First-principles data

Task: estimate the r²SCAN result for MgAu14Ga [P4/mmm].
Answer: colour CIELAB (L*) 83, colour CIELAB (a*) 9, colour CIELAB (b*) 14 and colour CIELAB (C*) 17

Q: What does PET-OMat-S (machine-learned potential) give for zinc-blende beryllium selenide (+3% shear strain between [001] and [110])?
A: The energy relative to the unstrained cell is 3.177 meV/atom and the shear stress is 1.985 GPa.